Calculated properties

MEAM (force field) run on MnCoFe2 in No. 123 finished: volume of the conventional unit cell = 47.15 Å³, number of atoms in the cell = 4, volume per atom = 11.79 Å³
r2SCAN+rVV10 run on Ba3PdP4 in No. 71 finished: volume of the conventional unit cell = 436.3 Å³, number of atoms in the cell = 16, volume per atom = 27.27 Å³
PBEsol run on delafossite cuprous aluminate in No. 166 finished: volume of the conventional unit cell (hexagonal axes, Z = 3) = 118.9 Å³
r2SCAN+D4 run on high-temperature monoclinic bismuth(III) phosphate finished: volume of the conventional unit cell (12 atoms) = 160.2 Å³, volume per atom = 13.35 Å³
r²SCAN run on BaMg3La2 in P4/mmm finished: volume of the conventional unit cell = 208.0 Å³, number of formula units Z = 1
PBEsol+D3(BJ) run on Ba2Zn3Sn in No. 25 finished: volume of the conventional unit cell (Z = 1) = 165.0 Å³
r²SCAN run on Ca2SnSe4 in No. 55 finished: volume of the conventional unit cell = 367.8 Å³, number of formula units Z = 2
r2SCAN+U run on Zn15CoW8O32 in No. 1 finished: volume of the conventional unit cell = 749.3 Å³, number of formula units Z = 1, volume per atom = 13.38 Å³
r²SCAN run on La2CuAl7 in I4/mmm finished: volume of the conventional unit cell (Z = 4) = 814.4 Å³
r²SCAN run on In3Li in No. 221 finished: volume of the conventional unit cell (4 atoms) = 91.80 Å³
r²SCAN run on HfTi2AlN in No. 63 finished: volume of the conventional unit cell (Z = 4) = 295.0 Å³
MACE-MPA-0 (machine-learned potential) run on Ba3SrMn2O6 in No. 5 finished: volume of the conventional unit cell (24 atoms) = 424.8 Å³
HSE06 run on MnPtBr6 in No. 148 (remark: not the ground state) finished: volume of the conventional unit cell (hexagonal axes, Z = 3) = 645.4 Å³
r²SCAN run on KTiIO6 in No. 149 finished: volume of the conventional unit cell (Z = 1) = 136.6 Å³
r²SCAN run on SrAg2Sn3 in No. 191 finished: volume of the conventional unit cell = 158.0 Å³, number of formula units Z = 1
PET-OMat-S (machine-learned potential) run on AuAg3 in No. 166 finished: volume of the conventional unit cell (hexagonal axes) = 214.1 Å³, number of formula units Z = 3, volume per atom = 17.84 Å³
PET-OMat-S (machine-learned potential) run on HfNiSi3 in No. 65 finished: volume of the conventional unit cell (Z = 4) = 297.7 Å³
r²SCAN run on HfO2 (hafnia) in No. 60 finished: volume of the conventional unit cell = 147.0 Å³, number of formula units Z = 4
PET-OMat-S (machine-learned potential) run on CdScSe2 in No. 123 finished: volume of the conventional unit cell = 90.92 Å³, number of atoms in the cell = 4
PET-OMat-S (machine-learned potential) run on Zn4SSeTe2 in R3m finished: volume of the conventional unit cell (hexagonal axes, 24 atoms) = 615.7 Å³
EAM (force field) run on CoNi5 in No. 189 finished: volume of the conventional unit cell (6 atoms) = 66.03 Å³
r2SCAN+U run on Fe2GeO4 (iron orthogermanate) in No. 227 finished: volume of the conventional unit cell = 600.3 Å³, number of atoms in the cell = 56
PBEsol run on Cd3ZnHgSe4Te in No. 8 finished: volume of the conventional unit cell (20 atoms) = 562.9 Å³, volume per atom = 28.15 Å³
r2SCAN+rVV10 run on Na2NiCl6 in No. 225 finished: volume of the conventional unit cell (Z = 4) = 785.9 Å³